Computed values

1. PbWO4I (C2/m): r²SCAN+rVV10 hull distance 124 meV atom⁻¹, atomization energy per atom 5.16 eV/atom, volumetric mass density 6.56 g cm⁻³, ΔE_f with SOC -1.627 eV/atom
2. filled skutterudite PrFe4P12: MS2 E_form -0.58 eV/atom